Calculated properties

Calculations on Cu3PtO6 (R3) (at 300 K) with r²SCAN yield a median free path (heat carriers) of 41 nm, a median speed (heat carriers) of 3.1 km/s and a median lifetime (heat carriers) of 12 ps. Calculations on tetragonal YNbO4 (I41/amd) (T = 300 K) with r²SCAN yield a frequency below which heat is carried in 100 nm grains (50%) of 97 cm-1 and a frequency below which heat is carried in 100 nm grains (90%) of 271 cm-1. With r²SCAN, we obtain for the (100) surface of orthorhombic Sr2Ge (Pnma) (ending in Sr over Sr) an empty surface states below conduction bottom of 0.45 eV and a tensile surface stress averaged over directions of 0.7 N/m. With r2SCAN+rVV10, we obtain for monoclinic Rb2Ag2MgBr6 (C2/m) an energy above hull of 69 meV/atom, a cohesive energy of 2.99 eV/atom and a density of 4.32 g/cm³. With HSE06, we obtain for SrNiSn2Si (I4mm) a calculated band gap of 0.00 eV. With HSE06, we obtain for trigonal Sc4V2O9 (P-3c1) a calculated least direct gap of 2.95 eV, a density of 4.24 g/cm³ and an energy above competing phases of 48 meV/atom. With GGA-PBEsol, we obtain for cubic K2MgZnF6 (Fm-3m) a shear modulus (Hill average) of 40.85 GPa, a Young's modulus (Hill average) of 104.1 GPa, a highest zone-centre vibration of the computed cell of 517.2 cm⁻¹, an energy of mixing from KZnF3 and KMgF3 in the Pm-3m structure of 1.546 meV/atom, a Poisson's ratio (Hill average) of 0.274 and a longitudinal speed of sound in a polycrystal of 6.031 km/s. Calculations on rhombohedral Ga3N2P (R3) with LAK (remark: doubtful: it includes the strain energy of another functional's geometry) yield a formation energy of -0.41 eV/atom. Calculations on VSbTe4 (C2/m) with r2SCAN with spin–orbit coupling yield a magnetic anisotropy constant of 1.73 MJ/m³, a magnetic anisotropy energy of 1.9 meV per magnetic atom and a spin magnetisation of 0.10 T. Calculations on tetragonal Mg2PdIn (P4/mmm) with r²SCAN yield a formation energy of -0.46 eV/atom. With r²SCAN, we obtain for orthorhombic SnSi2 (Pmna) (uniaxial strain ∥ [010]: +1%) a volume of 24.2 Å³/atom. Calculations on trigonal RbCaSbCl6 (P312) with r²SCAN yield a lowest optical phonon at the zone centre (negative if imaginary) of 29.75 cm⁻¹. With MACE-MPA-0 (machine-learned potential), we obtain for Sr2AuAsO6 (C2/m) a shear modulus (Hill average) of 36.06 GPa, a Young's modulus (Hill average) of 95.98 GPa, a Poisson's ratio (Hill average) of 0.331, a longitudinal speed of sound in a polycrystal of 4.681 km/s, a transverse speed of sound in a polycrystal of 2.353 km/s and an elastic Debye temperature of 327.1 K. With HSE06, we obtain for ScY3Ga2N6 (P3m1) a density of 4.876 g/cm³, a mean distance to the nearest neighbour of 2.059 Å, a lattice constant a of 3.603 Å, a lattice constant c of 16.21 Å and a mean distance from the Y site to its 4 nearest neighbours of 2.212 Å. Calculations on orthorhombic Pr4O4S3 (Amm2) with HSE06 (remark: 4f levels left out) yield a calculated band gap of 3.27 eV. With r²SCAN, we obtain for the (211) surface of Ca3Ni4Ga4 (I-43m) (ending in NiGa (out of CaNiGa) over 2 Ni) a work function of 3.85 eV.